First-principles data

1. Pb5C3Ge2 [R3m]: MACE-MPA-0 (machine-learned potential) cell volume V (hexagonal axes, 30 atoms) 668.0 Å³